DFT results

* K4 Pa1 Sc3 Te8 (R-3m, #166): r2SCAN+rVV10 magnetization 0.002 T, spin polarization of the density of states at the Fermi level -26 %